{"compound": "rhombohedral Ba₃(BO₃)₂", "space_group": "R-3c, rhombohedral", "method": "r2SCAN+rVV10", "averaged effective mass of the heavier carrier type (electron or hole) [m_0]": 13.96, "mean effective mass ratio max(me*, mh*)/min(me*, mh*)": 15.62}
{"compound": "monoclinic ZnSiSbAs", "space_group": "Cc, monoclinic", "method": "r2SCAN+rVV10", "averaged effective mass of the heavier carrier type (electron or hole) [m_0]": 0.29}